With r2SCAN, we obtain for intermetallic CaNi2Ga3 in Cmcm a formation energy of -0.51 eV per atom.
With r2SCAN+U, we obtain for ZnMnSnF6 in P-31c a site moments (Mn) of 4.27 μB.
Calculations on Pnma YF3(010) on Imma BaPbO3(100) with r2SCAN+rVV10 with HSE06 band edges yield a valence offset (film less substrate) of -2.90 eV and a conduction offset (film less substrate) of 6.89 eV.
With r2SCAN, we obtain for intermetallic UPuFeIr in F-43m a states at the Fermi level per eV per atom of its element (U 6d) of 0.26, a states at the Fermi level per eV per atom of its element (U 5f) of 0.83, a states at the Fermi level per eV per atom of its element (Pu 6d) of 0.30, a states at the Fermi level per eV per atom of its element (Pu 5f) of 1.14, a states at the Fermi level per eV per atom of its element (Fe 3d) of 0.35 and a states at the Fermi level per eV per atom of its element (Ir 5d) of 0.33.
Calculations on BaAg5Ga2 in Immm with r2SCAN (remark: metallic, and in good metals electrons carry most of the heat) yield a bulk over shear modulus of 3.34, a longitudinal sound speed of 3.35 km/s, a transverse sound speed of 1.55 km/s, a mean sound speed of 1.75 km/s, a Debye temperature of 187 K and a minimum lattice thermal conductivity of 0.47 W/(m K).
Calculations on electrons in Mg4GeSi in P4/mmm with HSE06 + SOC yield a highest power factor over relaxation time (with a coefficient of at least 100 microvolt per K, 300 K) of 3.5 ×10¹⁰ W/(m K² s) and a highest power factor over relaxation time (with a coefficient of at least 100 microvolt per K, 600 K) of 23 ×10¹⁰ W/(m K² s).
With r2SCAN, we obtain for the strontium calcium tungsten oxide Sr2CaWO6 in P2_1/c a bulk modulus of 127 GPa.
Calculations on TaCuGa in Amm2 with r2SCAN yield a states at Fermi level with spin-orbit coupling of 0.33 per eV per atom.